r²SCAN+rVV10 run on orthorhombic RbGd₂CuSe₄ (Cmcm, No. 63), (001) surface plane, terminated by Se over Gd and, on the other side, terminated by RbCuSe over Se finished: mean surface energy = 0.58 J/m², mean tensile surface stress averaged over directions = 0.2 N/m
r²SCAN run on tetragonal NbMn₂Ga₅ (I4/mmm, No. 139) finished: absorption of a small sphere in water (400 to 700 nm) = 11 μm²/μm³, absorption of a small sphere in water (700 to 1350 nm) = 4.0 μm²/μm³
r²SCAN+rVV10 run on rhombohedral BSeF (R3m, No. 160), at T = 300 K finished: lattice thermal conductivity (c) = 3.4 W/(m K)
DD-RSH-CAM run on MgCdZn2S4 (I-42m), on the lattice of MgCdZn2Se4 finished: calculated smallest direct gap = 3.246 eV
r²SCAN run on orthorhombic Gd₅Si₄ (Pnma, No. 62) finished: resistivity times mean free path along worst axis = 85.2 ×10⁻¹⁶ Ω m², spin polarisation of current = 100 %
optB86b-vdW run on cubic ordered AlW₀.₅Mo₀.₅ (Fm3̄m, No. 225) finished: density of states within about 0.2 eV of the Fermi level = 1.224 states/eV per atom, mean Fermi velocity = 4.398 10⁵ m/s
r²SCAN run on tetragonal ScInSn₂ (P4/mmm, No. 123) finished: quadrupole coupling size (In) = 124 MHz, highest NQR line (In) = 20.7 MHz, field gradient Vzz (Sn) = 15.8 ×10²¹ V/m², field gradient's asymmetry (Sn) = 0.31
r²SCAN run on amorphous Fe68B17Ti15 (remark: a learned potential made the glass; this method failed its lab check) finished: vibrational thermal conductivity at 300 K = 0.89 W/(m K)
GGA-PBEsol run on orthorhombic Lu₃SeP₂ (Immm, No. 71) finished: volume = 20.6 Å³ per atom
r²SCAN run on tetragonal CuCdF₄ (I4/mcm, No. 140), at T = 300 K finished: median free path (heat carriers) = 23 nm, median speed (heat carriers) = 2.4 km/s, median lifetime (heat carriers) = 8.3 ps
r²SCAN shifted to the HSE06 gap run on rhombohedral Mg₂ScNbO₆ (R3, No. 146) finished: refractive index at 589 nm (across c) = 2.06, refractive index at 589 nm (along c) = 2.00
HSE run on hexagonal AuF₃ (P6₁22, No. 178) finished: calculated least direct gap = 3.62 eV, calculated band gap with spin-orbit coupling = 3.47 eV, calculated least direct gap with spin-orbit coupling = 3.49 eV